## BaCuGe [P-6m2]
r2SCAN meta-GGA results
energy above the convex hull: 67 meV atom⁻¹
atomisation energy per atom: 3.68 eV/atom
DOS(E_F): 0.70 per eV per atom
unrenormalised electronic heat capacity coefficient: 4.92 mJ/(mol K²)
density: 5.83 g/cm³

## In3IrY8 [P63mc]
r2SCAN meta-GGA results
energy above the convex hull: 0.0 meV atom⁻¹
atomisation energy per atom: 4.55 eV/atom
DOS(E_F): 0.09 per eV per atom
unrenormalised electronic heat capacity coefficient: 2.5 mJ/(mol K²)
density: 6.19 g/cm³
DFT+SOC formation energy: -0.609 eV/atom

## Fe5VTi4 [P4/mmm]
r2SCAN meta-GGA results
energy above the convex hull: 20 meV atom⁻¹
atomisation energy per atom: 4.86 eV/atom
DOS(E_F): 0.58 per eV per atom
unrenormalised electronic heat capacity coefficient: 13.6 mJ/(mol K²)
density: 6.50 g/cm³

## Cu4PdNb [F-43m]
r2SCAN meta-GGA results
energy above the convex hull: 16 meV atom⁻¹
atomisation energy per atom: 4.45 eV/atom
DOS(E_F): 0.73 per eV per atom
unrenormalised electronic heat capacity coefficient: 10.38 mJ/(mol K²)
density: 9.73 g/cm³

## Al2IrCo2FeHf2 [P-4m2]
r2SCAN meta-GGA results
energy above the convex hull: 51 meV atom⁻¹
atomisation energy per atom: 5.76 eV/atom
DOS(E_F): 0.25 per eV per atom
unrenormalised electronic heat capacity coefficient: 4.72 mJ/(mol K²)
density: 11.37 g/cm³
DFT+SOC formation energy: -0.615 eV/atom

## Zn3AgNi2 [P4/mmm]
r2SCAN meta-GGA results
energy above the convex hull: 19 meV atom⁻¹
atomisation energy per atom: 2.94 eV/atom
DOS(E_F): 0.34 per eV per atom
unrenormalised electronic heat capacity coefficient: 4.74 mJ/(mol K²)
density: 9.04 g/cm³

## Pt4Ba2GeAs3 [P-4m2]
r2SCAN meta-GGA results
energy above the convex hull: 90 meV atom⁻¹
atomisation energy per atom: 4.75 eV/atom
DOS(E_F): 0.55 per eV per atom
unrenormalised electronic heat capacity coefficient: 12.9 mJ/(mol K²)
density: 10.68 g/cm³
DFT+SOC formation energy: -0.802 eV/atom

## Au3La2Ge [Pmm2]
r2SCAN meta-GGA results
energy above the convex hull: 30 meV atom⁻¹
atomisation energy per atom: 4.57 eV/atom
DOS(E_F): 0.53 per eV per atom
unrenormalised electronic heat capacity coefficient: 7.44 mJ/(mol K²)
density: 10.85 g/cm³
DFT+SOC formation energy: -0.924 eV/atom

## FePdIrO6 [P-31c]
r²SCAN+U results
energy above the convex hull: 84 meV atom⁻¹
DOS(E_F): 0.26 per eV per atom
unrenormalised electronic heat capacity coefficient: 5.58 mJ/(mol K²)
density: 7.96 g/cm³
DFT+SOC formation energy: -0.948 eV/atom

## NiAg2F6 [P42/mnm]
r²SCAN+U results
energy above the convex hull: 50 meV atom⁻¹
DOS(E_F): 0.05 per eV per atom
unrenormalised electronic heat capacity coefficient: 1.08 mJ/(mol K²)
density: 5.39 g/cm³

## Ag8Al [I4/mmm]
r2SCAN meta-GGA results
energy above the convex hull: 24 meV atom⁻¹
atomisation energy per atom: 2.96 eV/atom
DOS(E_F): 0.27 per eV per atom
unrenormalised electronic heat capacity coefficient: 5.76 mJ/(mol K²)
density: 9.65 g/cm³

## PaOBr2 [R3m]
r²SCAN+rVV10 results
energy above the convex hull: 0.0 meV atom⁻¹
atomisation energy per atom: 5.72 eV/atom
DOS(E_F): 0.05 per eV per atom
unrenormalised electronic heat capacity coefficient: 0.44 mJ/(mol K²)
density: 7.14 g/cm³
DFT+SOC formation energy: -2.562 eV/atom

## LaAsSe [Pnma]
r²SCAN+rVV10 results
energy above the convex hull: 13 meV atom⁻¹
atomisation energy per atom: 5.13 eV/atom
DOS(E_F): 0.004 per eV per atom
unrenormalised electronic heat capacity coefficient: 0.03 mJ/(mol K²)
density: 6.36 g/cm³

## Cu7Au [Fm-3m]
r2SCAN meta-GGA results
energy above the convex hull: 25 meV atom⁻¹
atomisation energy per atom: 3.83 eV/atom
DOS(E_F): 0.28 per eV per atom
unrenormalised electronic heat capacity coefficient: 5.28 mJ/(mol K²)
density: 10.81 g/cm³
DFT+SOC formation energy: -0.004 eV/atom

## GaPtPdLa [P-3m1]
r2SCAN meta-GGA results
energy above the convex hull: 49 meV atom⁻¹
atomisation energy per atom: 5.12 eV/atom
DOS(E_F): 0.46 per eV per atom
unrenormalised electronic heat capacity coefficient: 4.32 mJ/(mol K²)
density: 10.23 g/cm³
DFT+SOC formation energy: -0.963 eV/atom

## ZrTaCr [Imma]
r2SCAN meta-GGA results
energy above the convex hull: 81 meV atom⁻¹
atomisation energy per atom: 5.63 eV/atom
DOS(E_F): 1.06 per eV per atom
unrenormalised electronic heat capacity coefficient: 7.53 mJ/(mol K²)
density: 9.77 g/cm³
DFT+SOC formation energy: 0.072 eV/atom